First-principles data

* Sc3GeN2 [P63/mmc, No. 194]: r2SCAN misfit strain for the best symmetry-preserving match to AlN(0001) 3.5 %, minimum coincidence cell area A_min on AlN(0001) for misfit up to 2% 109 Å², lattice mismatch strain with AlN(0001) for the best simple match that retains symmetry 3.5 %, in-plane strain for the best simple epitaxial match to (0001)-oriented AlN 3.5 %